Calculations on TbSF in P4/nmm with SevenNet-0 (machine-learned potential) yield a unit cell volume of 99.55 Å³ and a number of atoms in the cell of 6.
With DFT-PBEsol, we obtain for BiNbSc in I4/mmm a unit cell volume of 259.1 Å³ and a number of atoms in the cell of 12.
With DFT-r2SCAN, we obtain for Ru$_2$AsSi in Fm$\bar{3}$m a volume of the unit cell (Z = 4) of 214.7 Å³.
Calculations on LaBi2FeO6 in R3 with PET-OMat-S (machine-learned potential) yield a volume of the conventional unit cell (hexagonal axes) of 461.5 Å³ and a number of atoms in the cell of 30.